DFT results

| Compound | Symmetry | System | Method | Remark | Result | measured |
|---|---|---|---|---|---|---|
| La2RuAg | Fm-3m, cubic | - | r2SCAN meta-GGA | - | E_hull 98 meV atom⁻¹; atomisation energy per atom 4.45 eV atom⁻¹; Fermi-level density of states 0.68 per eV per atom; unrenormalized Sommerfeld coefficient γ_0 6.40 mJ/(mol K²); mass density 8.20 g/cm3 | - |
| Ti5NbN6 | C2/m | - | r2SCAN meta-GGA | - | E_hull 33 meV atom⁻¹; atomisation energy per atom 6.69 eV atom⁻¹; Fermi-level density of states 0.43 per eV per atom; unrenormalized Sommerfeld coefficient γ_0 12.2 mJ/(mol K²); mass density 5.94 g/cm3 | - |
| CaSc5S6 | C2/m, monoclinic | - | r2SCAN meta-GGA | - | E_hull 41 meV atom⁻¹; atomisation energy per atom 5.47 eV atom⁻¹; Fermi-level density of states 0.45 per eV per atom; unrenormalized Sommerfeld coefficient γ_0 12.7 mJ/(mol K²); mass density 3.45 g/cm3 | - |
| NiSn intermetallic | - | - | r2SCAN meta-GGA | - | volumetric change from elements to compound -10.7 %; formation energy -52.6 kJ/mol; energy above competing phases -3.6 kJ/mol; Young's modulus 144 GPa; volume modulus of elasticity 125 GPa; shear modulus 55 GPa | - |
| SrIn3Ga | I4mm, tetragonal | - | r2SCAN meta-GGA | - | E_hull 8 meV atom⁻¹; atomisation energy per atom 2.78 eV atom⁻¹; Fermi-level density of states 0.19 per eV per atom; unrenormalized Sommerfeld coefficient γ_0 2.25 mJ/(mol K²); mass density 6.19 g/cm3 | - |
| CaCu3Se3 | R-3 | - | r2SCAN meta-GGA | - | E_hull 47 meV atom⁻¹; atomisation energy per atom 3.80 eV atom⁻¹; Fermi-level density of states 0.58 per eV per atom; unrenormalized Sommerfeld coefficient γ_0 9.52 mJ/(mol K²); mass density 5.48 g/cm3 | - |
| MnCoSb | Fm-3m | - | r2SCAN meta-GGA | - | heat capacity C_v at 50 K 17.7 J/(mol K); heat capacity C_v at 100 K 45.0 J/(mol K); heat capacity C_v at 200 K 64.8 J/(mol K); heat capacity C_v at 298 K 69.9 J/(mol K); heat capacity C_v at 600 K 73.5 J/(mol K); heat capacity C_v at 1000 K 74.4 J/(mol K) | - |
| Ti3NiAl3Si2 | P-62m, hexagonal | - | r2SCAN meta-GGA | - | E_hull 82 meV atom⁻¹; atomisation energy per atom 4.92 eV atom⁻¹; Fermi-level density of states 0.67 per eV per atom; unrenormalized Sommerfeld coefficient γ_0 14.22 mJ/(mol K²); mass density 4.31 g/cm3 | - |
| Y3Al | Immm, orthorhombic | - | r2SCAN meta-GGA | - | E_hull 34 meV atom⁻¹; atomisation energy per atom 4.21 eV atom⁻¹; Fermi-level density of states 0.84 per eV per atom; unrenormalized Sommerfeld coefficient γ_0 7.88 mJ/(mol K²); mass density 4.30 g/cm3 | - |
| V2Ru | I4/mmm | - | r2SCAN meta-GGA | - | E_hull 0.0 meV atom⁻¹; atomisation energy per atom 5.59 eV atom⁻¹; Fermi-level density of states 0.67 per eV per atom; unrenormalized Sommerfeld coefficient γ_0 4.77 mJ/(mol K²); mass density 8.52 g/cm3 | - |
| yttrium tetraboride (YB4) | P4/mbm, tetragonal | - | PET-MAD, by thermodynamic integration | - | T_m (universal MLIP) 2741 K; heat of fusion by a universal potential 263.5 kJ/mol; relative volume change upon melting from a universal machine-learning interatomic potential 14.0 % | melting point 2800 °C |
| NbRuCu (110) | I4mm, tetragonal | 9.1 Å thick film | PBEsol+DMFT | - | coefficient of the T-linear term in the electronic heat capacity 5.550 mJ/(mol K²) | - |
| HfGeO4 | I41/amd | - | DFT (PBEsol) | - | mean electronic dielectric constant ε_∞ 4.308; isotropically averaged linear thermal expansion coefficient (TEC) at 300 K 2.451 ppm/K; macroscopic Grüneisen parameter at 300 K 0.596; isobaric heat capacity C_p at T = 300 K 110.22 J/(mol K); S at 298.15 K 109.98 J/(mol K); polarization-averaged long-wavelength refractive index 2.076 | - |
| Sr2CaSn9 | P4/mmm | - | r2SCAN meta-GGA | - | E_hull 77 meV atom⁻¹; atomisation energy per atom 3.28 eV atom⁻¹; Fermi-level density of states 0.22 per eV per atom; unrenormalized Sommerfeld coefficient γ_0 6.2 mJ/(mol K²); mass density 6.38 g/cm3; formation energy E_f calculated with spin–orbit coupling (SOC) -0.362 eV atom⁻¹ | - |
| Fe2CrCSn | P4/mmm, tetragonal | - | PBEsol+DMFT | - | coefficient of the T-linear term in the electronic heat capacity 102.85 mJ/(mol K²) | - |
| Y4Sb2PS | P2/m, monoclinic | - | r2SCAN+rVV10 | - | E_hull 56 meV atom⁻¹; atomisation energy per atom 5.43 eV atom⁻¹; Fermi-level density of states 0.24 per eV per atom; unrenormalized Sommerfeld coefficient γ_0 4.48 mJ/(mol K²); mass density 5.39 g/cm3; formation energy E_f calculated with spin–orbit coupling (SOC) -1.732 eV atom⁻¹ | - |
| Mg2CuN | Cmcm | - | r2SCAN meta-GGA | - | E_hull 214 meV atom⁻¹; atomisation energy per atom 3.44 eV atom⁻¹; Fermi-level density of states 0.19 per eV per atom; unrenormalized Sommerfeld coefficient γ_0 1.80 mJ/(mol K²); mass density 3.89 g/cm3 | - |
| β-tellurium trioxide (TeO3) | - | at 2 GPa | PET-OMAD-S (machine-learned potential) | - | lowest zone-center optical phonon frequency (negative if imaginary) 167.2 cm^-1; isotropically averaged linear thermal expansion coefficient (TEC) at 300 K 8.762 ppm/K; linear thermal expansion coefficient perpendicular to the c axis at 300 K 9.983 ppm/K; c-axis coefficient of thermal expansion (CTE) at 300 K 6.320 ppm/K; macroscopic Grüneisen parameter at 300 K 0.972; isobaric heat capacity C_p at T = 300 K 74.68 J/(mol K) | - |
| Ga8As7N | F-43m, cubic | - | r2SCAN meta-GGA | - | mean atomic volume V_at (T = 300 K) 21.30 Å³ per atom; crystal density (300 K) 5.34 g/cm3; static-lattice bulk modulus 77 GPa; modulus of hydrostatic compression at a temperature of 0 K 76 GPa; modulus of hydrostatic compression at a temperature of 300 K 75 GPa; heat capacity at constant pressure (T = 300 K) 370 J/(mol K) | - |
| CaRh2Si | P63/mmc | - | r2SCAN, harmonic | - | upper edge divided by lower edge of the lowest-frequency gap in the r2SCAN phonon spectrum (set to 1 without a gap) 1.15; zero-point vibrational energy (ZPVE) from the r2SCAN meta-GGA 35.0 meV atom⁻¹; DFT (r2SCAN) vibrational entropy at T = 298 K 126.0 J/(mol K) | - |
| Co2Ga3 | P-3m1, trigonal | - | r2SCAN meta-GGA | - | E_hull 33 meV atom⁻¹; atomisation energy per atom 3.76 eV atom⁻¹; Fermi-level density of states 0.62 per eV per atom; unrenormalized Sommerfeld coefficient γ_0 7.35 mJ/(mol K²); mass density 8.06 g/cm3 | - |
| Ti2VO5 | C2/c | - | r2SCAN+U, quasi-harmonic to first order, at constant pressure, with the electrons' part, if any | - | constant-pressure heat capacity C_p at 300 K calculated with r2SCAN+U 151.2 J/(mol K) | - |
| amorphous HfTiOx (Hf:Ti = 56:44) | - | - | r2SCAN+rVV10 | a learned potential made the glass | vibrational entropy at 300 K 2.27 k_B per atom; ZPE 71.1 meV atom⁻¹ | - |
| TiWB2 | Pmc2_1, orthorhombic | - | PBEsol+DMFT | - | coefficient of the T-linear term in the electronic heat capacity 1.772 mJ/(mol K²) | - |